DFT results

1. Ca<sub>3</sub>AlP<sub>3</sub> in Pnma, No. 62: r²SCAN conventional cell volume 636.7 Å³, number of formula units Z 4
2. SrPdAs in P6<sub>3</sub>/mmc, No. 194: MACE-MPA-0 (machine-learned potential) unit cell volume 143.7 Å³, number of atoms in the cell 6, volume per atom 23.95 Å³
3. RhPd<sub>4</sub>GaPb<sub>2</sub> in I4/mcm, No. 140: r²SCAN volume of the conventional unit cell 561.3 Å³, number of formula units Z 4, volume per atom 17.54 Å³
4. ScNi3Si2 in C2/m: r²SCAN unit cell volume 468.0 Å³, number of atoms in the cell 36
5. TiTaAl4 in Imma: GGA-PBEsol unit cell volume 376.6 Å³, number of formula units Z 4
6. Ga<sub>3</sub>B<sub>3</sub>N<sub>4</sub>P<sub>2</sub> in P-6m2, No. 187: rev-vdW-DF2 unit-cell volume 183.5 Å³, number of formula units Z 1, volume per atom 15.29 Å³
7. CsCl-type BeNi: LAK cell volume V (Z = 1) 17.84 Å³
8. Sb2WO6 in Aea2: PET-OMAD-S (machine-learned potential) cell volume V (Z = 4) 486.0 Å³
9. CoOsBe in Imma: r²SCAN conventional cell volume (12 atoms) 123.5 Å³
10. MgMo<sub>4</sub>Ir<sub>5</sub> in P4/mmm, No. 123: r2SCAN+rVV10 unit cell volume 146.7 Å³, number of formula units Z 1, volume per atom 14.67 Å³
11. AlCrNi<sub>2</sub>C in P4/mmm, No. 123: GGA-PBEsol conventional cell volume (Z = 1) 53.07 Å³
12. WB2S4 in P3: r2SCAN+rVV10 cell volume V 793.3 Å³, number of formula units Z 7
13. Y4N2Br5Cl in Cm: GGA-PBEsol volume of the unit cell 598.9 Å³, number of formula units Z 2, volume per atom 24.96 Å³
14. MnPd3Pt2 in C2: r²SCAN (remark: not the ground state) unit cell volume (12 atoms) 179.9 Å³
15. Nb<sub>3</sub>Au in Pm-3n, No. 223: PBE+D3 volume of the conventional unit cell (8 atoms) 138.5 Å³, volume per atom 17.31 Å³
16. ZrNI in P2<sub>1</sub>/c, No. 14: r2SCAN+rVV10 unit cell volume 292.4 Å³, number of atoms in the cell 12, volume per atom 24.37 Å³
17. Hg<sub>2</sub>ZnS<sub>2</sub>Se in Cm, No. 8: PET-MAD-S 1.6 (machine-learned potential) volume of the unit cell (Z = 2) 297.4 Å³, volume per atom 24.78 Å³
18. Nd2NiRh3Ge4 in P-4m2: r²SCAN unit-cell volume 177.9 Å³, number of formula units Z 1
19. Ir<sub>4</sub>BSi in C2/m, No. 12: r²SCAN cell volume (12 atoms) 164.5 Å³, volume per atom 13.71 Å³
20. Nb<sub>3</sub>SeTe<sub>8</sub> in C2/m, No. 12: HSE06+D3(BJ) cell volume (Z = 2) 604.2 Å³
21. Mn<sub>2</sub>AlPt in P4/mmm, No. 123: DFT-LDA (remark: not the ground state) conventional cell volume 50.40 Å³, number of formula units Z 1
22. NaYSe<sub>2</sub> in P-3m1, No. 164: GGA-PBEsol unit cell volume 101.6 Å³, number of atoms in the cell 4
23. Ca<sub>3</sub>La<sub>3</sub>AlGa<sub>2</sub>Si<sub>3</sub> in C2, No. 5: GGA-PBEsol volume of the unit cell 607.9 Å³, number of formula units Z 2
24. IrPtAg<sub>2</sub>Al<sub>4</sub> in P4mm, No. 99: HSE unit cell volume (Z = 1) 121.6 Å³
25. In<sub>2</sub>Ga<sub>3</sub>PAs<sub>4</sub> in R3m, No. 160: SG4 unit-cell volume (hexagonal axes) 726.3 Å³, number of atoms in the cell 30, volume per atom 24.21 Å³
26. Ba12Ru3VO28 in P1: r²SCAN unit cell volume (Z = 1) 715.0 Å³
27. wurtzite InAs in P63mc: PET-OMat-S (machine-learned potential) unit cell volume 118.8 Å³, number of formula units Z 2
28. MnReFe<sub>4</sub>Al<sub>6</sub> in C2/m, No. 12: GGA-PBEsol unit-cell volume (24 atoms) 294.0 Å³, volume per atom 12.25 Å³
29. Fe<sub>2</sub>SiP in Pmc2<sub>1</sub>, No. 26: r²SCAN volume of the unit cell 93.20 Å³, number of formula units Z 2, volume per atom 11.65 Å³
30. Li<sub>7</sub>MgB<sub>7</sub> in P-6m2, No. 187: r²SCAN volume of the unit cell (15 atoms) 153.9 Å³
31. V<sub>2</sub>Co<sub>12</sub>P<sub>7</sub> in P-6, No. 174: r²SCAN volume of the conventional unit cell (Z = 1) 232.1 Å³
32. KRu2P2 in I4/mmm: r2SCAN+rVV10 unit cell volume 196.8 Å³, number of formula units Z 2